Computed values

Cu7 Ga1 Si2 (space group I4/mmm) by r2SCAN meta-GGA => Cu-3d N(EF) per eV per Cu atom 0.10, Ga-4s N(EF) per eV per Ga atom 0.081, Ga-4p N(EF) per eV per Ga atom 0.51, Si-3p N(EF) per eV per Si atom 0.42
Sn13 Sr3 (space group Amm2) by r2SCAN meta-GGA => Sr-4d N(EF) per eV per Sr atom 0.32, Sn-5s N(EF) per eV per Sn atom 0.069, Sn-5p N(EF) per eV per Sn atom 0.38
Cr1 Mo1 W4 (space group P4/mmm) by r2SCAN meta-GGA => W-5d N(EF) per eV per W atom 0.39, Mo-4d N(EF) per eV per Mo atom 0.34, Cr-3d N(EF) per eV per Cr atom 0.73
Ba2 P3 Si1 (space group Cmce) by r2SCAN+rVV10 => Ba-5d N(EF) per eV per Ba atom 0.11, Si-3p N(EF) per eV per Si atom 0.023, P-3p N(EF) per eV per P atom 0.63
Ce2 N4 Np1 U1 (space group P2/m) by r2SCAN meta-GGA => Ce-5d N(EF) per eV per Ce atom 0.43, Ce-4f N(EF) per eV per Ce atom 1.17, U-6d N(EF) per eV per U atom 0.20, U-5f N(EF) per eV per U atom 1.46, Np-6d N(EF) per eV per Np atom 0.26, Np-5f N(EF) per eV per Np atom 0.99
Al6 Cu3 Rh1 (space group P3m1) by r2SCAN meta-GGA => Rh-4d N(EF) per eV per Rh atom 0.17, Cu-3d N(EF) per eV per Cu atom 0.042, Al-3p N(EF) per eV per Al atom 0.16
Al3 Ga1 La2 (space group Fmmm) by r2SCAN meta-GGA => La-5d N(EF) per eV per La atom 0.95, La-4f N(EF) per eV per La atom 0.057, Ga-4s N(EF) per eV per Ga atom 0.010, Ga-4p N(EF) per eV per Ga atom 0.21, Al-3p N(EF) per eV per Al atom 0.25
rock-salt europium monoxide by r2SCAN meta-GGA => Eu-5d N(EF) per eV per Eu atom 0.076, Eu-4f N(EF) per eV per Eu atom 0.80, O-2p N(EF) per eV per O atom 0.054
Au1 Pd6 V2 (space group C2/m) by r2SCAN meta-GGA => V-3d N(EF) per eV per V atom 1.47, Pd-4d N(EF) per eV per Pd atom 0.35, Au-5d N(EF) per eV per Au atom 0.11
In4 Ir1 Y5 (space group P4/mmm) by r2SCAN meta-GGA => Y-4d N(EF) per eV per Y atom 0.49, Ir-5d N(EF) per eV per Ir atom 0.66, In-5s N(EF) per eV per In atom 0.041, In-5p N(EF) per eV per In atom 0.23
Ba4 Nb3 O10 (space group I4/mmm) by r2SCAN meta-GGA => Ba-5d N(EF) per eV per Ba atom 0.099, Nb-4d N(EF) per eV per Nb atom 1.08, O-2p N(EF) per eV per O atom 0.061
Se8 Sn1 Ti4 (space group R-3m) by r2SCAN meta-GGA => Ti-3d N(EF) per eV per Ti atom 1.34, Sn-5s N(EF) per eV per Sn atom 0.022, Sn-5p N(EF) per eV per Sn atom 0.11, Se-4p N(EF) per eV per Se atom 0.087
Mo1 Ti1 (space group Cmmm) by r2SCAN meta-GGA => Ti-3d N(EF) per eV per Ti atom 1.13, Mo-4d N(EF) per eV per Mo atom 0.66
Co3 Ni4 (space group I4/mmm) by r2SCAN meta-GGA => Co-3d N(EF) per eV per Co atom 0.83, Ni-3d N(EF) per eV per Ni atom 0.77
Ba2 Mg1 O6 Ru1 (space group Fm-3m) by r2SCAN meta-GGA => Ba-5d N(EF) per eV per Ba atom 0.098, Ru-4d N(EF) per eV per Ru atom 2.03, O-2p N(EF) per eV per O atom 0.53
Ti4ZnGa3 (space group Fmmm) by r2SCAN meta-GGA => Ti-3d N(EF) per eV per Ti atom 1.12, Zn-3d N(EF) per eV per Zn atom 0.018, Ga-4s N(EF) per eV per Ga atom 0.007, Ga-4p N(EF) per eV per Ga atom 0.19